Computed values

Calculations on NbIO4F2 (space group P1) with SevenNet-0+D3(BJ) (machine-learned potential) yield a cell volume of 120.7 Å³ and a number of formula units Z of 1.

Calculations on tetragonal Sc4ZrTl3 (space group #140) with DFT (r2SCAN) yield a cell volume of 744.3 Å³ and a number of atoms in the cell of 32.

Calculations on monoclinic OsSbTe (space group #14) with hybrid DFT (HSE06) yield a cell volume (Z = 4) of 264.0 Å³ and a volume per atom of 22.00 Å³.

Calculations on tetragonal arsenic(V) fluoride (space group #87) with r²SCAN+rVV10 yield a cell volume of 145.9 Å³ and a number of formula units Z of 2.

Calculations on monoclinic La2YHfAs4 (space group #10) with r²SCAN+rVV10 yield a cell volume of 201.1 Å³ and a number of atoms in the cell of 8.

With SevenNet-l3i5 (machine-learned potential), we obtain for monoclinic Rb2TeO2F4 (space group #12) a cell volume (18 atoms) of 330.8 Å³.

Calculations on monoclinic AuCoS2 (space group #13) with DFT-PBEsol yield a cell volume of 128.1 Å³, a number of formula units Z of 2 and a volume per atom of 16.01 Å³.

With DFT (r2SCAN), we obtain for ZnCl2 (space group I41/amd) a cell volume (Z = 4) of 265.1 Å³ and a volume per atom of 22.09 Å³.

With DFT-PBEsol, we obtain for cubic YTiS3 (space group #221) a cell volume (5 atoms) of 98.12 Å³.

With PBE+D3(BJ), we obtain for orthorhombic sodium sulfhydrate (space group #57) a cell volume of 194.1 Å³, a number of atoms in the cell of 12 and a volume per atom of 16.17 Å³.

With r²SCAN+D3(BJ), we obtain for MgV2F6 (space group C2/m) (remark: not the ground state) a cell volume of 218.6 Å³ and a number of atoms in the cell of 18.

With MACE-MPA-0 (machine-learned potential), we obtain for cubic cesium tribromogermanate (space group #221) a cell volume (5 atoms) of 178.6 Å³.